Task: estimate the PBE+D3(BJ) result for Bi2MnTe4 [R-3m, No. 166].
Answer: unit cell volume (hexagonal axes) 640.6 Å³, number of atoms in the cell 21 and volume per atom 30.50 Å³

Q: What does RPBE give for N3Sn [R-3m, No. 166]?
A: The unit cell volume (hexagonal axes) is 283.7 Å³, the number of formula units Z is 6 and the volume per atom is 11.82 Å³.

Q: What does HISS give for AuFe4Zr [F-43m, No. 216]?
A: The volume of the conventional unit cell (24 atoms) is 357.9 Å³.

Task: estimate the PET-MAD-S 1.6 (machine-learned potential) result for L11 CuPt [R-3m, No. 166].
Answer: volume of the conventional unit cell (hexagonal axes, 6 atoms) 81.62 Å³ and volume per atom 13.60 Å³